Calculated properties

PdAg₂Zn₂ (R3̄m)
functional: DFT-r2SCAN
volume: 15.3 Å³ per atom

Y₃Fe₂Ga₃O₁₂ (Ia3̄d)
functional: DFT-r2SCAN
volume: 11.7 Å³ per atom

Al₃BN₂P₂ (P4̄m2), (001)-plane biaxial strain: +0.8%
functional: DFT-PBEsol
volume: 12.9 Å³ per atom

Cs₂Sr₂BiAs (P4mm)
functional: PBEsol+D3(BJ)
volume: 41.4 Å³ per atom